{"compound": "Sc4SbS4", "space_group": "I4/m, tetragonal", "method": "optB86b-vdW", "cell volume (Z = 2) [Å³]": 375.6, "volume per atom [Å³]": 20.87}
{"compound": "intermetallic Nd2Rh2Al", "space_group": "Fdd2, orthorhombic", "method": "r²SCAN", "cell volume V [Å³]": 866.8, "number of atoms in the cell": 40}
{"compound": "In4As3PS4", "space_group": "Cm, monoclinic", "method": "r²SCAN", "conventional cell volume [Å³]": 523.6, "number of atoms in the cell": 24, "volume per atom [Å³]": 21.82}
{"compound": "Pd2Ca2TeSeO12", "space_group": "C2, monoclinic", "method": "GGA-PBEsol", "unit cell volume (Z = 2) [Å³]": 448.6, "volume per atom [Å³]": 12.46}
{"compound": "Ta4WTiC6 (tantalum tungsten titanium carbide)", "space_group": "C2/m, monoclinic", "method": "r²SCAN", "conventional cell volume (24 atoms) [Å³]": 260.7}
{"compound": "ordered Mg0.5Zn0.5ThN2", "space_group": "Pmm2, orthorhombic", "method": "HSE", "unit cell volume [Å³]": 125.1, "number of atoms in the cell": 8}
{"compound": "CaY2PdO6 (calcium yttrium palladium oxide)", "space_group": "P2_1/c, monoclinic", "method": "r²SCAN", "unit cell volume (Z = 2) [Å³]": 251.0}
{"compound": "Li4Mn2AgAs3 (lithium manganese silver arsenide)", "space_group": "Pmm2, orthorhombic", "method": "r²SCAN", "unit cell volume [Å³]": 341.8, "number of atoms in the cell": 20, "volume per atom [Å³]": 17.09}
{"compound": "LiH", "space_group": "P63/mmc", "method": "r²SCAN", "conventional cell volume [Å³]": 32.64, "number of formula units Z": 2, "volume per atom [Å³]": 8.160}
{"compound": "intermetallic LiYCo4", "space_group": "F-43m, cubic", "method": "r²SCAN", "unit cell volume [Å³]": 336.0, "number of atoms in the cell": 24, "volume per atom [Å³]": 14.00}
{"compound": "MoSSe", "space_group": "P6_3mc, hexagonal", "method": "PBE+D3(BJ)", "unit cell volume (Z = 2) [Å³]": 110.6}
{"compound": "IrRhGe4 (iridium rhodium germanide)", "space_group": "P4/mmm, tetragonal", "method": "GGA-PBEsol", "cell volume V [Å³]": 102.1, "number of atoms in the cell": 6}
{"compound": "Sc12MnCoTe4 (scandium manganese cobalt telluride)", "space_group": "P-62m, hexagonal", "method": "GGA-PBEsol", "cell volume [Å³]": 376.9, "number of formula units Z": 1}
{"compound": "33R-SiC", "space_group": "R3m", "method": "GFN1-xTB (tight binding)", "cell volume (hexagonal axes, 66 atoms) [Å³]": 745.0, "volume per atom [Å³]": 11.29}
{"compound": "Al2BeSeS3", "space_group": "Ima2, orthorhombic", "method": "GGA-PBE", "conventional cell volume [Å³]": 488.3, "number of formula units Z": 4}
{"compound": "RuAsTe", "space_group": "P21/c", "method": "PET-OMat-S+D3(BJ) (machine-learned potential)", "unit cell volume (12 atoms) [Å³]": 234.6}
{"compound": "HfVO4", "space_group": "I-4m2", "method": "GGA-PBEsol", "unit-cell volume (12 atoms) [Å³]": 148.6}
{"compound": "Li2CaZrS4", "space_group": "C2", "method": "r²SCAN", "volume of the conventional unit cell (32 atoms) [Å³]": 629.8}
{"compound": "Sc3NiC4", "space_group": "Immm", "method": "GGA-PBE", "unit-cell volume [Å³]": 179.4, "number of atoms in the cell": 16}
{"compound": "LaPu2O6 (lanthanum plutonium oxide)", "space_group": "P-3m1, trigonal", "method": "r²SCAN", "volume of the conventional unit cell [Å³]": 122.2, "number of formula units Z": 1}
{"compound": "CaScSe2 (calcium scandium selenide)", "space_group": "P4/mmm, tetragonal", "method": "GGA-PBEsol", "cell volume (4 atoms) [Å³]": 88.08}
{"compound": "Mo2SnC (molybdenum tin carbide)", "space_group": "R3m, rhombohedral", "method": "GGA-PBEsol", "volume of the unit cell (hexagonal axes) [Å³]": 173.3, "number of formula units Z": 3}
{"compound": "NaAuP (sodium gold phosphide)", "space_group": "C2/m, monoclinic", "method": "r²SCAN", "volume of the conventional unit cell [Å³]": 259.1, "number of formula units Z": 4}
{"compound": "AcO (actinium oxide)", "space_group": "P-3m1, trigonal", "method": "r2SCAN+rVV10", "unit cell volume [Å³]": 534.0, "number of atoms in the cell": 24}